{"compound": "monoclinic Ba2SrZrW2O5N4", "space_group": "Cc", "method": "r2SCAN+rVV10", "unit cell volume (Z = 4) [Å³]": 853.2}
{"compound": "YSc2InN4", "space_group": "I-4m2", "method": "PBE", "unit cell volume (16 atoms) [Å³]": 205.8}
{"compound": "tetragonal SrMoNO2", "space_group": "P4/mmm", "method": "PBEsol", "unit cell volume (Z = 1) [Å³]": 61.60, "volume per atom [Å³]": 12.32}
{"compound": "rhombohedral Ba3Ca3Bi2SbH3", "space_group": "R32", "method": "r2SCAN", "unit cell volume (hexagonal axes) [Å³]": 1052, "number of atoms in the cell": 36}
{"compound": "tetragonal AgIn2SbTe2", "space_group": "I-4m2", "method": "PBEsol", "unit cell volume [Å³]": 403.4, "number of atoms in the cell": 12}
{"compound": "tetragonal AlZr2Au3", "space_group": "P4/mmm", "method": "r2SCAN", "unit cell volume (Z = 1) [Å³]": 109.6}
{"compound": "orthorhombic InAl3As4", "space_group": "Cmmm", "method": "PBEsol", "unit cell volume [Å³]": 308.9, "number of formula units Z": 2, "volume per atom [Å³]": 19.30}
{"compound": "triclinic ZrWMoO7", "space_group": "P-1", "method": "r2SCAN+rVV10", "unit cell volume [Å³]": 474.8, "number of formula units Z": 4}
{"compound": "orthorhombic Sr2Al2O5", "space_group": "Ima2", "method": "r2SCAN", "unit cell volume [Å³]": 447.1, "number of atoms in the cell": 36, "volume per atom [Å³]": 12.42}
{"compound": "orthorhombic CsLaF4", "space_group": "Pnma", "method": "r2SCAN", "unit cell volume [Å³]": 434.6, "number of atoms in the cell": 24}
{"compound": "monoclinic HfZrTi2Si4", "space_group": "Pm", "method": "PET-OMAD-S (machine-learned potential)", "unit cell volume [Å³]": 126.1, "number of formula units Z": 1}
{"compound": "tetragonal Co2ZnAl4", "space_group": "I4/mmm", "method": "r2SCAN", "unit cell volume [Å³]": 192.1, "number of formula units Z": 2, "volume per atom [Å³]": 13.72}
{"compound": "hexagonal HfSe", "space_group": "P-6m2", "method": "LDA", "unit cell volume (Z = 1) [Å³]": 36.73, "volume per atom [Å³]": 18.37}
{"compound": "ThCo3", "space_group": "Cmcm", "method": "r2SCAN", "unit cell volume (16 atoms) [Å³]": 258.1}
{"compound": "tetragonal Pt6GaGe", "space_group": "I-42m", "method": "r2SCAN", "unit cell volume [Å³]": 241.9, "number of formula units Z": 2, "volume per atom [Å³]": 15.12}
{"compound": "monoclinic silicon dioxide (SiO2)", "space_group": "Cc", "method": "PBEsol", "unit cell volume [Å³]": 371.6, "number of formula units Z": 8, "volume per atom [Å³]": 15.48}